When tetragonal Ca₂MgRh₄As₃ [P4̄m2] is calculated with r²SCAN, the ΔHf is -0.84 eV per atom.